First-principles data

r²SCAN run on PtTe (R-3m, no. 166) finished: root mean square Fermi velocity = 8.61 10⁵ m/s, a-axis plasma frequency = 6.73 eV, plasma frequency along the b axis = 6.73 eV, plasma frequency ωp along c = 5.10 eV, mean in-plane plasma energy ħω_p from r²SCAN = 6.73 eV